Simulation summary

## 1L SnS₂ contacted by Ti(112̄0)
r2SCAN+rVV10 with HSE06 band edges results
remark: the sheet didn't stay whole; this method failed a lab check: a barrier's change between two contacts, against spectra
Φ_Bn: 0.178 eV
Φ_Bp: 2.286 eV

## Fm-3m ErSb(100) on Fm-3m NiO(100)
r2SCAN+rVV10 with HSE06 band edges results
remark: this method failed a lab check: a barrier's change between two metals on one substrate; 4f levels left out
Φ_Bn: 2.17 eV
Φ_Bp: 2.46 eV

## Rh(001) on top of Hf-terminated SrHfO₃(101)
r2SCAN+rVV10 with HSE06 band edges results
Φ_Bn: 3.06 eV

## film of fcc Au(111) on orthorhombic Au₂O₃(010)
r2SCAN+rVV10 with HSE06 band edges results
remark: this method failed a lab check: a barrier's change between two metals on one substrate
Φ_Bn: 1.37 eV
Φ_Bp: 1.13 eV